AM05 run on zinc orthosilicate (I-42m) finished: elastic-constant Debye temperature T_D = 429.2 K; vs measured: Zn2SiO4 (willemite, R-3): Debye temperature = 815 K (298 K, calorimetric, effective value from heat capacity at room temperature)
DFT-PBEsol run on Hf2Nb2CN3 (Cmmm) finished: elastic-constant Debye temperature T_D = 575.7 K
DFT-PBEsol run on TlZnRhI6 (P312) finished: elastic-constant Debye temperature T_D = 119.6 K
DFT-PBEsol run on MgBeZn2O4 (I-42m) finished: elastic-constant Debye temperature T_D = 545.2 K
DFT-PBEsol run on V2W (P-3m1) finished: elastic-constant Debye temperature T_D = 328.4 K
DFT-PBEsol run on HfZr4In (Cmmm) finished: elastic-constant Debye temperature T_D = 249.5 K
DFT-PBEsol run on YIn3C3 (P63/mmc) finished: elastic-constant Debye temperature T_D = 447.2 K
DFT-PBEsol run on Sr4Cd3Ga (Pmm2) finished: elastic-constant Debye temperature T_D = 157.6 K